Crystal  Space group  Method  Remark  Energy of mixing ΔE$_{mix}$ (reference states: Mg$_{2}$OS and Zn$_{2}$OS, both in space group Pmmn) [meV per atom]
Zn$_{3}$MgO$_{2}$S$_{2}$  No. 25  GGA-PBEsol  doubtful: the cell and its end members may not have kept one structure  -45.19